Simulation summary

* Pt₄Y₃ (R3̄): r²SCAN spin polarization of the current (negative for minority spin) 0.0 %, minimum directional plasma frequency 2.73 eV, plasma frequency maximized over polarization directions 3.08 eV, ρ0λ 27.9 10⁻¹⁶ Ω m², best-axis ρλ product 24.4 10⁻¹⁶ Ω m², worst-axis ρλ product 30.1 10⁻¹⁶ Ω m²